DFT results

r²SCAN+U and HSE06 predicts that BaTi3(BO3)4 in C2 has an ε(0) of 14.5. DFT (r2SCAN) gives orthorhombic Sr$_3$Cu$_2$In$_9$ in Immm a partial DOS of Sr 4d states at E$_F$ per eV and Sr atom of 0.42, a partial DOS of Cu 3d states at E$_F$ per eV and Cu atom of 0.073, a partial DOS of In 5s states at E$_F$ per eV and In atom of 0.067 and a partial DOS of In 5p states at E$_F$ per eV and In atom of 0.27. r²SCAN+rVV10 predicts that C10H12Br8MnN6 in P-1 has an EFG tensor eigenvalue V$_{zz}$ for Mn of -0.91 ×10²¹ V/m², a Mn-site field-gradient asymmetry parameter of 0.82, an absolute value of eQV_zz/h at the manganese nucleus of 7.29 MHz and a Mn NQR frequency ν$_{NQR}$ (highest line) of 1.99 MHz. r²SCAN+U shifted to the HSE06 gap gives trigonal MgZnNiF$_6$ in P$\bar{3}$1c an optical absorption edge at 1 μm⁻¹ (direct transitions only) of 6.59 eV, a calculated energy difference ΔE (absorption onset minus band gap) of 0.06 eV, an optical absorption edge at 10 μm⁻¹ (direct transitions only) of 7.26 eV, a direct absorption coefficient at 589 nm of 0.00 per μm and an ideal solar cell efficiency η (thickness L = 0.5 μm, direct absorption) of 0.0 %. DFT (r2SCAN) gives LaAg2BiO2S2 in P4mm a clamped-ion dielectric permittivity ε(∞) of 7.83, a phonon contribution to the static permittivity of 82.8, an index of refraction (n) of 2.80, a birefringence of 0.126, a below-gap reflectance of 0.224 and an α$_{el}$ of 24.4 Å³ per formula unit. DFT (r2SCAN) predicts that rhombohedral Pd$_6$Zn in R$\bar{3}$m has an EFG tensor eigenvalue V$_{zz}$ for Zn of -0.48 ×10²¹ V/m², a Zn-site field-gradient asymmetry parameter of 0.00, an absolute value of eQV_zz/h at the zinc nucleus of 1.41 MHz and a Zn NQR frequency ν$_{NQR}$ (highest line) of 0.424 MHz. r²SCAN+rVV10 predicts that triclinic C$_{20}$H$_{24}$Mo$_2$N$_2$O$_8$ in P$\bar{1}$ has a stiffness matrix element C$_{45}$ of -6.4 GPa, a stiffness matrix element C$_{46}$ of -7.2 GPa and a stiffness matrix element C$_{56}$ of 5.1 GPa. r²SCAN with HSE06 band edges gives nitrogen at the oxygen position in fergusonite YNbO$_4$ in C2/c (8f site at (0.25, 0.47, 0.2), most favorable growth conditions for the defect) a defect formation energy at mid-gap of 1.88 eV. DFT (r2SCAN) gives MgIrPdZn in Pmmm an imaginary part of the interband dielectric function at 3 eV of 10 and an imaginary part of the interband dielectric function at 5 eV of 5.2. DFT (r2SCAN) predicts that tetragonal Nb$_2$WRh in P4/mmm has a V/N of 16.4 Å^3/atom. r²SCAN+U predicts that Na2VCl6 in P21/c has a ΔE$_{hull}$ of 0.0 meV per atom and a mass density of 2.44 g/cm3. DFT (r2SCAN) gives Fe3ReO8 in C2 a calculated electronic band gap of 0.78 eV. r²SCAN+D3(BJ) gives an atomically thin sheet of monoclinic SnPt$_3$S$_8$ in P2/m (1-layer) a cleavage energy E$_{cl}$ of 0.37 J/m2. DFT (r2SCAN) gives monoclinic Nb$_2$VW$_8$ in C2/m a V/N of 16.0 Å^3/atom. hybrid DFT (HSE06) gives calcium at the zirconium position next to scandium at the zirconium position in monoclinic ZrO$_2$ in P2$_1$/c a metastable (3-/2-) triple acceptor level above the valence band of 1.31 eV and a metastable (3-/2-) triple acceptor level below the conduction band of 3.90 eV. r²SCAN+rVV10 predicts that monoclinic Sr$_6$Se$_5$S in C2/m has a root mean square displacement (RMSD) of S along the crystallographic a axis at 298 K of 0.098 Å, a √⟨u_b²⟩ of S at 298 K of 0.098 Å and a √⟨u_c²⟩ of S at 298 K of 0.097 Å. HSE06+D3 predicts that In2BiP in I-42d has an E$_f$ of -0.09 eV atom⁻¹. HSE06 + SOC gives valence-band holes in cubic SrLa$_2$O$_4$ in Fd$\bar{3}$m a (S²σ/τ)_max at room temperature of 19 ×10¹⁰ W/(m K² s), a (S²σ/τ)_max at T = 600 K of 20 ×10¹⁰ W/(m K² s) and a (S²σ/τ)_max at T = 900 K of 19 ×10¹⁰ W/(m K² s). DFT (r2SCAN) predicts that tetragonal Th$_2$CuC$_2$ in I4/mmm has an imaginary part of the interband dielectric function at 3 eV of 8.2 and an imaginary part of the interband dielectric function at 5 eV of 8.5. r²SCAN with HSE06 band edges gives tellurium at the antimony position in half-Heusler ScNiSb a (0/+) donor level above the valence band of 0.37 eV and a (0/+) donor level below the conduction band of 0.03 eV. r²SCAN+rVV10 predicts that a rhombohedral Ti$_5$Al$_2$C$_3$ (0001)/tetragonal AgAlS$_2$ (110) stack has a shortest film–substrate distance of 2.39 Å and an interfacial dipole energy of 0.33 eV. DFT (r2SCAN) gives SrYAg10 in Pmmm a density of states at the Fermi energy of 0.51 per eV per atom. DFT (PBEsol) gives Mg3 S1 Se1 Te1 in No. 44 a V/N of 27.0 Å^3/atom. r²SCAN+rVV10 predicts that triclinic C$_6$H$_{18}$FeHgN$_4$Sb$_2$Se$_5$ in P$\bar{1}$ has an incompressibility of 18 GPa.